Simulation summary

We ran PBEsol+DMFT on NbIrGa5 [P4/mmm, no. 123] (at a pressure of 15 GPa) and found that its largest lasting moment of a d shell in the paramagnet is 0.191 μB, its largest instantaneous moment of a d shell is 1.732 μB and its mass enhancement of the quasiparticles is 1.080.

We ran r2SCAN + SOC on hole transport in potassium trivanadate [P21/m, no. 11] (remark: The holes are so heavy that they may hop rather than move in bands, which the calculation assumes) and found that its Seebeck coefficient at 600 K (doping 1e+18 per cm³) is 804 μV/K, its Seebeck coefficient at 600 K (doping 1e+19 per cm³) is 605 μV/K, its Seebeck coefficient at 600 K (doping 1e+20 per cm³) is 407 μV/K and its Seebeck coefficient at 600 K (doping 1e+21 per cm³) is 209 μV/K.

We ran r2SCAN on LaMgZn2Al [I-4m2] and found that its field gradient Vzz (Al) is -0.68 ×10²¹ V/m², its field gradient's asymmetry (Al) is 0.00, its quadrupole coupling size (Al) is 2.43 MHz and its highest NQR line (Al) is 0.728 MHz.

We ran r2SCAN+rVV10 on the VH2(110) (Fm-3m)/BAs(110) (F-43m) interface (remark: this method failed a lab check: work of separation) and found that its work of separation is 1.78 J/m².

When Ru4AlSi3 [I4/mmm, no. 139] is calculated with r2SCAN, the electrons per atom (filled shells, Ru 4d) is 7.6, the band centre from the Fermi level (filled shells, Ru 4d) is -3.03 eV, the electrons per atom (filled shells, Al 3p) is 2.0, the band centre from the Fermi level (filled shells, Al 3p) is -4.84 eV, the electrons per atom (filled shells, Si 3p) is 2.5 and the band centre from the Fermi level (filled shells, Si 3p) is -5.12 eV.

We ran r2SCAN+rVV10 on zinc blende mercury selenide [F-43m, no. 216] and found that its states at Fermi level with spin-orbit coupling is 0.00 per eV per atom.

We ran r2SCAN on Ag5AuZn2 [Pbam] and found that its plasma frequency is 6.95 eV, its rms Fermi velocity is 10.9 ×10⁵ m/s, its resistivity times mean free path is 11.6 ×10⁻¹⁶ Ω m², its lowest plasma frequency is 6.80 eV, its highest plasma frequency is 7.13 eV and its resistivity times mean free path along best axis is 11.2 ×10⁻¹⁶ Ω m².

When La3IrPd [C2/m] is calculated with r2SCAN, the absorption of a small sphere in water (400 to 700 nm) is 18 μm²/μm³ and the absorption of a small sphere in water (700 to 1350 nm) is 7.0 μm²/μm³.

When a Hf vacancy in CdI2-type hafnium diselenide is calculated with r2SCAN+rVV10 with HSE06 band edges, the zero phonon line (hole capture at charge -1) is 0.65 eV, the relaxation energy (hole capture at charge -1) is 0.79 eV, the mean phonon energy (hole capture at charge -1) is 4 meV, the lower bound on the Huang Rhys factor (hole capture at charge -1) is 202.0 and the classical barrier to nonradiative capture (hole capture at charge -1) is 0.01 eV.

When Ti2Pt [I4/mmm, no. 139] is calculated with r2SCAN, the energy of formation is -0.77 eV/atom.

When C6H18AsO6P3S6 [P-1, no. 2] is calculated with r2SCAN+rVV10, the nearest neighbours (C–H) is 1.09 Å, the nearest neighbours (C–O) is 1.44 Å, the nearest neighbours (P–O) is 1.58 Å, the nearest neighbours (P–S) is 1.95 Å and the nearest neighbours (As–S) is 2.35 Å.

When OsGa3 [P42/mnm] (at 600 K) is calculated with r2SCAN, the lattice thermal conductivity is 3.2 W/(m K), the isotopically pure lattice thermal conductivity is 3.3 W/(m K), the lattice thermal conductivity in 100 nm grains is 2.3 W/(m K), the lattice thermal diffusivity is 1.4 mm²/s, the isochoric heat capacity is 2.29 MJ/(m³ K) and the heat capacity weighted anharmonic linewidth percent of frequency is 2.5.

We ran r2SCAN on Na4PdU3N8 [C2/m] and found that its mean Bader basin volume (Na) is 8.9 Å³, its mean Bader basin volume (Pd) is 18.4 Å³, its mean Bader basin volume (U) is 15.7 Å³ and its mean Bader basin volume (N) is 15.9 Å³.

When LuAg3Sc2S6 [P31m] is calculated with r2SCAN, the density is 5.05 g/cm³, the energy above competing phases is 6 meV/atom and the cohesive energy is 4.66 eV/atom.

We ran r2SCAN+rVV10 on AlZrMoS5 [R-3m, no. 166] and found that its energy of formation is -1.34 eV/atom.

We ran r2SCAN+U on BaCuCmO2(BO3) [P4bm, no. 100] and found that its energy of formation is -2.74 eV/atom.

We ran PBEsol+DMFT on ZnCuSn2O6 [R3] and found that its largest lasting moment of a d shell in the paramagnet is 0.932 μB and its largest instantaneous moment of a d shell is 0.970 μB.

When CaIn2ZrO6 [R3, no. 146] is calculated with r2SCAN, the electrons per atom (filled shells, O 2p) is 5.0 and the band centre from the valence band top (filled shells, O 2p) is -1.55 eV.

We ran PBEsol+DMFT on D0a MoNi3 and found that its largest lasting moment of a d shell in the paramagnet is 0.146 μB, its largest instantaneous moment of a d shell is 1.794 μB and its mass enhancement of the quasiparticles is 1.345.

When Tl2BaSn2S4 [C2/m, no. 12] is calculated with r2SCAN+rVV10, the mean electron mass is 0.32 m_e.

We ran r2SCAN on Nb3Rh2Au [P4/mmm, no. 123] and found that its colour CIELAB (L*) is 83, its colour CIELAB (a*) is -1, its colour CIELAB (b*) is 6 and its colour CIELAB (C*) is 7.

When Zr4MoZn3 [P4/mmm] is calculated with r2SCAN, the net moment is 0.00 μB/atom.

When Cs3KCd2F9 [P-3m1, no. 164] is calculated with r2SCAN, the volume is 19.2 Å³/atom.

We ran HSE06 on Cs2MgSi [Cmcm, no. 63] and found that its calculated band gap is 0.76 eV.

When LaGaSe2 [R-3m] is calculated with r2SCAN, the energy of formation is -1.46 eV/atom.

We ran r2SCAN on ErCuPb [P63mc, no. 186] (remark: metallic, and in good metals electrons carry most of the heat) and found that its bulk over shear modulus is 1.52, its longitudinal sound speed is 3.67 km/s, its transverse sound speed is 2.17 km/s, its mean sound speed is 2.41 km/s, its Debye temperature is 256 K and its minimum lattice thermal conductivity is 0.57 W/(m K).

We ran r2SCAN shifted to the HSE06 gap on NaAg(BF4)2 [R-3, no. 148] and found that its onset of direct absorption at 1 per μm is 8.67 eV, its calculated onset above band gap is 2.53 eV, its onset of direct absorption at 10 per μm is 9.18 eV, its direct absorption at 589 nm is 0.00 per μm and its efficiency of an ideal solar cell 0.5 μm thick by direct absorption is 0.0 %.

When LaSeCl [Pnma] (at 600 K) is calculated with r2SCAN+rVV10, the frequency below which heat is carried in 100 nm grains (50%) is 59 cm-1 and the frequency below which heat is carried in 100 nm grains (90%) is 126 cm-1.

We ran r2SCAN on FeNi3Zn [C2/m] and found that its states at the Fermi level is 0.59 per eV per atom.

We ran r2SCAN + SOC on NaPbMnCl6 [C2, no. 5] and found that its magnetic anisotropy constant is 0.26 MJ/m³, its magnetic anisotropy energy is 0.38 meV per magnetic atom, its magnetic anisotropy field is 3.2 T, its magnetic hardness parameter is 2.85, its bound on the energy product is 8 kJ/m³ and its spin magnetisation is 0.20 T.

We ran r2SCAN+SOC on the (100) surface of TaNb7 [I4/mmm] (6.9 Å film) and found that its work function is 4.68 eV.

When LaMgAuP2 [P3m1, no. 156] is calculated with HSE06 + SOC, the undoped conductivity over relaxation time (600 K) is 0.0030 ×10¹⁸ per Ω m s and the undoped conductivity over relaxation time (900 K) is 0.077 ×10¹⁸ per Ω m s.